Computed values

Zr₅Mn₄Ir (space group P4/mmm) by r2SCAN => energy above hull 141 meV/atom, cohesive energy 5.04 eV/atom, states at Fermi level 0.83 per eV per atom, unenhanced Sommerfeld coefficient 19.6 mJ/(mol K²), density 7.73 g/cm³, formation energy with spin-orbit coupling -0.189 eV/atom
BaPd₅Sb₃ (space group Cmcm) by r2SCAN => energy above hull 0.0 meV/atom, cohesive energy 4.05 eV/atom, states at Fermi level 0.41 per eV per atom, unenhanced Sommerfeld coefficient 8.73 mJ/(mol K²), density 8.79 g/cm³, formation energy with spin-orbit coupling -0.686 eV/atom
chromium gallium carbide (Cr2GaC) (space group C2/m) by PBEsol+DMFT => electronic heat capacity coefficient γ 18.684 mJ/(mol K²) [expt.: Cr2GaC (Cr2AlC type, P63/mmc): Sommerfeld coefficient 20.248 mJ/(mol K²) (specific heat)]
HfTiVSe₆ (space group Cm), -3% uniaxial strain along [010] by PBEsol+DMFT => electronic heat capacity coefficient γ 28.260 mJ/(mol K²)
non-crystalline Ta₀.₃₃W₀.₃₁Ba₀.₁₉Ti₀.₁₇Ox by r2SCAN+rVV10 (remark: a learned potential made the glass) => vibrational entropy at 300 K 2.68 k_B per atom, zero-point energy 70.4 meV/atom
NaRhS₂(112̄0) slab (space group P3̄m1), 3.6 Å film by PBEsol+DMFT => electronic heat capacity coefficient γ 9.236 mJ/(mol K²)
ThNiSiH (space group P3m1) by r2SCAN => energy above hull 0.0 meV/atom, cohesive energy 5.17 eV/atom, states at Fermi level 0.42 per eV per atom, unenhanced Sommerfeld coefficient 3.96 mJ/(mol K²), density 8.82 g/cm³, formation energy with spin-orbit coupling -0.774 eV/atom
SrAg₂In₂ (space group I4/mmm) by r2SCAN => energy above hull 55 meV/atom, cohesive energy 2.78 eV/atom, states at Fermi level 0.43 per eV per atom, unenhanced Sommerfeld coefficient 5.10 mJ/(mol K²), density 6.83 g/cm³
W₂CoPt (space group Pmmm) by PBEsol+DMFT => electronic heat capacity coefficient γ 12.708 mJ/(mol K²)
VCu₂ (space group Immm) by PBEsol+DMFT => electronic heat capacity coefficient γ 8.925 mJ/(mol K²)
Sc3HfCu2 (space group P4mm) by r2SCAN => energy above hull 87 meV/atom, cohesive energy 4.48 eV/atom, states at Fermi level 0.96 per eV per atom, unenhanced Sommerfeld coefficient 13.56 mJ/(mol K²), density 6.31 g/cm³, formation energy with spin-orbit coupling -0.106 eV/atom
Ti2FeCo (space group P4/mmm) by r2SCAN => energy above hull 1 meV/atom, cohesive energy 5.01 eV/atom, states at Fermi level 0.43 per eV per atom, unenhanced Sommerfeld coefficient 4.08 mJ/(mol K²), density 6.59 g/cm³
MnAl₂Ge (space group Cmcm) by r2SCAN => energy above hull 103 meV/atom, cohesive energy 3.67 eV/atom, states at Fermi level 0.15 per eV per atom, unenhanced Sommerfeld coefficient 1.40 mJ/(mol K²), density 5.06 g/cm³
Ag₃Ga₅ (space group Pmm2) by r2SCAN => energy above hull 97 meV/atom, cohesive energy 2.76 eV/atom, states at Fermi level 0.31 per eV per atom, unenhanced Sommerfeld coefficient 5.92 mJ/(mol K²), density 8.06 g/cm³
wurtz-stannite Ag₂CdGeS₄ by r2SCAN, quasi-harmonic to first order, at constant pressure, with the electrons' part, if any => heat capacity at constant pressure at 300 K by r2SCAN 184.8 J/(mol K)
Ti₃Cu₄Ga₂ (space group C2/m) by r2SCAN => energy above hull 32 meV/atom, cohesive energy 4.19 eV/atom, states at Fermi level 0.50 per eV per atom, unenhanced Sommerfeld coefficient 10.53 mJ/(mol K²), density 7.14 g/cm³
Hf₂TaRu₅Si₂ (space group P4/mbm) by r2SCAN => energy above hull 0.0 meV/atom, cohesive energy 6.92 eV/atom, states at Fermi level 0.35 per eV per atom, unenhanced Sommerfeld coefficient 8.2 mJ/(mol K²), density 11.96 g/cm³, formation energy with spin-orbit coupling -0.770 eV/atom
amorphous Fe52Co28Zr20 by r2SCAN (remark: a learned potential made the glass; some cells are partly ordered) => vibrational entropy at 300 K 3.81 k_B per atom, zero-point energy 33.5 meV/atom
HfZr₂Fe₉ (space group R3̄m) by PBEsol+DMFT => electronic heat capacity coefficient γ 207.4 mJ/(mol K²)
Ba₂Ag₃Zn (space group Fmmm) by r2SCAN => energy above hull 12 meV/atom, cohesive energy 2.63 eV/atom, states at Fermi level 0.68 per eV per atom, unenhanced Sommerfeld coefficient 9.54 mJ/(mol K²), density 6.24 g/cm³
HfNb₆Mo₂ (space group C2/m) by r2SCAN => energy above hull 13 meV/atom, cohesive energy 6.30 eV/atom, states at Fermi level 1.07 per eV per atom, unenhanced Sommerfeld coefficient 22.68 mJ/(mol K²), density 9.61 g/cm³, formation energy with spin-orbit coupling -0.055 eV/atom
silica (SiO2) (space group R32), element: O by r2SCAN, harmonic => ratio of the lowest phonon gap's upper edge to its lower (1 if there is no gap) by r2SCAN 1.04, zero-point energy by r2SCAN 105.7 meV per atom, vibrational entropy at 298 K by r2SCAN 42.0 J/(mol K), mean frequency of O's vibrations by r2SCAN 549 cm⁻¹, mean force constant of O by r2SCAN 417 N/m [expt.: SiO2 (γ-tridymite): standard entropy 10.4 cal/(mol K) (298 K, low-temperature form, below 390 K)]
BaTiAs₂ (space group Cmcm) by r2SCAN+rVV10 => energy above hull 63 meV/atom, cohesive energy 4.47 eV/atom, states at Fermi level 0.02 per eV per atom, unenhanced Sommerfeld coefficient 0.20 mJ/(mol K²), density 5.34 g/cm³
Lu2O2(SO4) (space group C2/c) by r2SCAN, harmonic, at constant volume => harmonic heat capacity at 298 K by r2SCAN 155.7 J/(mol K)